Simulation summary

calcium lead hafnium oxide (CaPbHf2O6) in P4/mmm, No. 123 by DFT-PBEsol → unit cell volume (Z = 1) 136.3 Å³